First-principles data

According to PBE, cubic Ba2 O6 Pb1 Pt1 (space group Fm-3m) has a crystallographic density D_x of 8.43 g/cm3, a decomposition energy ΔE_d (compound minus competing phases) of 81 meV per atom, a cohesive energy of 4.61 eV per atom and a N(E_F) of 0.69 per eV per atom.